First-principles data

Q: What does SCAN give for Be₂CsI₅ (C2, monoclinic)?
A: The average electron effective mass is 0.48 m0.

Task: estimate the r2SCAN+rVV10 result for Tl4PbI6 (Pbam).
Answer: average electron effective mass 0.37 m0

Task: estimate the r2SCAN+U result for SrCrF6 (Fm-3m).
Answer: average electron effective mass 14.00 m0

Q: What does DFT-PBEsol give for AgBa₂P (R3m, rhombohedral)?
A: The average electron effective mass is 0.39 m0.

Q: What does r2SCAN+rVV10 give for BaTlSeBr (R3̄m, rhombohedral)?
A: The average electron effective mass is 1.10 m0.

Q: What does DFT (r2SCAN) give for AgMgUS4 (Imma)?
A: The average electron effective mass is 5.30 m0.

Task: estimate the DFT (r2SCAN) result for low-temperature lawsonite CaAl₂Si₂O₇(OH)₂·H₂O (Pna2₁, orthorhombic).
Answer: average electron effective mass 0.47 m0

Q: What does r2SCAN+rVV10 give for NdKTe₄ (P4/nbm, tetragonal)?
A: The average electron effective mass is 0.53 m0.

Q: What does r2SCAN+rVV10 give for C₉H₄S₄ (C2/c, monoclinic)?
A: The average electron effective mass is 5.20 m0.

Q: What does DFT (r2SCAN) give for Al₂CaAs₂O₇ (R32, rhombohedral)?
A: The average electron effective mass is 1.40 m0.

Task: estimate the DFT (r2SCAN) result for Rb3SiH7 (P4/mbm).
Answer: average electron effective mass 0.68 m0

Q: What does DFT (r2SCAN) give for RhZnAgF₆ (P3̄1c, trigonal)?
A: The average electron effective mass is 6.10 m0.

Q: What does r2SCAN+rVV10 give for BiCa₂NaCl₈ (P2/m, monoclinic)?
A: The average electron effective mass is 1.10 m0.

Task: estimate the DFT (r2SCAN) result for CaSbAsO₆ (P3̄1c, trigonal).
Answer: average electron effective mass 0.45 m0

Q: What does r2SCAN+U give for Ta₂MnO₆ (P4₂/mnm, tetragonal)?
A: The average electron effective mass is 1.90 m0.

Q: What does DFT (LDA) give for SnSiO4 (Cc) (remark: doubtful: it relaxed to a cell whose proportions differ from the given one's by over 8%)?
A: The average electron effective mass is 0.46 m0.

Q: What does DFT (r2SCAN) give for PtSrF₆ (R3̄, rhombohedral)?
A: The average electron effective mass is 4.90 m0.